## Br9CaCs3Ge2 (P-3m1)
r²SCAN+rVV10 results
splitting of the top two valence bands: 1.28 eV

## KLiScBr5 (C2/c)
r²SCAN+rVV10 results
splitting of the top two valence bands: 0.00 eV

## Li3Zr4F19 (P-1)
r2SCAN results
splitting of the top two valence bands: 0.00 eV

## CuCoGeS4 (Imma)
r2SCAN results
splitting of the top two valence bands: 0.00 eV

## CsK2TaTe4 (I-42m)
r²SCAN+rVV10 results
splitting of the top two valence bands: 0.14 eV

## C8H4N16O2 (P21/c)
r²SCAN+rVV10 results
splitting of the top two valence bands: 0.00 eV

## Li2N4SiW (I-4)
r2SCAN results
splitting of the top two valence bands: 0.26 eV

## B2O6SrTh (R-3)
r2SCAN results
splitting of the top two valence bands: 0.34 eV